crystal, symmetry, theory, result
CoPd6Cu, C2/m, DFT-r2SCAN, unit cell volume (Z = 2) 227.5 Å³
Al3CuLa, I4mm, DFT-PBE, unit cell volume (10 atoms) 198.0 Å³; volume per atom 19.80 Å³
Au2Ho, I4/mmm, DFT-PBE, unit cell volume (Z = 2) 125.8 Å³; volume per atom 20.96 Å³
Nb2YLaO8, P2, DFT-r2SCAN, unit cell volume (12 atoms) 156.0 Å³